Simulation summary

Compound	Symmetry	System	Functional	Electronic heat capacity coefficient γ [mJ/(mol K²)]
AlOsMoLi	F-43m	-	PBEsol+DMFT	0.848
ScFe5	P6/mmm	+3% shear strain between [1-100] and [11-20]	PBEsol+DMFT	177.60
InPtTi	P-62m	-	PBEsol+DMFT	8.265
WVNbTaTe8	Cm	+3% biaxial strain in the (100) plane	PBEsol+DMFT	43.68